{"formula": "Mg14TiZn intermetallic", "sg": "P-6m2, #187", "xc": "r2SCAN", "energy above the convex hull [meV per atom]": 70, "cohesive energy per atom [eV per atom]": 1.84, "density of states at the Fermi energy [per eV per atom]": 0.44, "unrenormalized Sommerfeld coefficient γ0 [mJ/(mol K²)]": 16.6, "crystallographic density Dx [g/cm^3]": 2.19}